First-principles data

Calculations on Sr3Ni7Si4 (#194) with r2SCAN+rVV10 yield a density of 5.48 g/cm³, a decomposition energy ΔEd (compound minus competing phases) of 20 meV per atom, a cohesive energy Ec of 4.76 eV per atom and a DOS(EF) of 0.50 per eV per atom.
With GGA-PBE, we obtain for NaO (#64) a G-modulus of 24 GPa and a modulus of elasticity in tension of 61 GPa.
With HSE, we obtain for CsCuMnTe2 (I-4m2) a calculated band gap of 2.4 eV.
Calculations on Al-doped 4H-SiC (10^19.95 cm⁻³) grown at 1900 °C with an anion share of 1 with HSE06 defect energies in mass action (remark: in holes, at the solubility limit) yield a log₁₀ of the upper limit on doping in cm⁻³ of 18.85.
With GGA-PBEsol, we obtain for LaMgNi3Cu (#160) an intrinsic resistivity at 300 K of 27 uOhm cm.
Calculations on InGaS3 (#36) with r2SCAN+rVV10 with independent particles and HSE06's gap, where absorption reaches 1 per μm (remark: by direct transitions alone, 0.21 eV above the indirect gap) yield a photon energy at which the absorption coefficient reaches 1 μm⁻¹ of 2.98 eV.
With GGA-PBE, we obtain for InScN2 (#160) (remark: doubtful) a static relative permittivity of 14.
Calculations on BaI2F (#129) with rev-vdW-DF2 yield a density of 4.97 g/cm³, a decomposition energy ΔEd (compound minus competing phases) of 60 meV per atom and a DOS(EF) of 0.11 per eV per atom.